formula  space group  system  theory  result
BaCaZnP2  Cmc21  at 300 K  r2SCAN+rVV10  lattice heat conductivity 2.9 W/(m·K); phonon thermal conductivity of the isotopically pure crystal 2.9 W/(m·K); lattice thermal conductivity at a crystallite size of 100 nm 1.9 W/(m·K); lattice thermal diffusivity 1.8 mm²/s; volumetric heat capacity at constant volume 1.58 MJ/(m³ K); specific-heat-weighted anharmonic phonon linewidth in percent of frequency 2.1
SrMnGe3  P63/mmc  -  DFT (r2SCAN)  saturation magnetisation μ_0M_s 0.31 T; spin polarisation at the Fermi level 7 %
rhombohedral Al6Ge5(10-11)/orthorhombic RuP2(010) interface  -  -  r2SCAN+rVV10  closest atomic contact across the interface 2.37 angstrom
Rb2AgAuCl6  I4/mmm  -  r2SCAN+rVV10  convex hull distance ΔE_hull 0.0 meV atom⁻¹; E_coh 2.97 eV/atom; density 4.18 g/cm^3; energy of formation including the spin-orbit interaction -1.326 eV/atom